DFT results

Q: What does r²SCAN+D3(BJ) give for Bi2Te3-type indium(III) telluride (+1.2% uniaxial strain along [0001]) (remark: without LO-TO splitting)?
A: The top zone-centre optical mode is 157 cm⁻¹.

Task: estimate the SevenNet-0 (machine-learned potential) result for BaCdOSe in No. 186.
Answer: atomic volume 26.5 Å^3/atom